Computed values

At the spin-polarised G₀W₀@r2SCAN (with r2SCAN+U's spin-orbit coupling added) level, delafossite cuprous ferrite (R-3m, #166) shows a CBM spin splitting (G0W0+SOC, r²SCAN starting point) of 0.00 eV and an E(lowest empty d) − E_CBM (G₀W₀/r²SCAN + SOC) of 0.00 eV.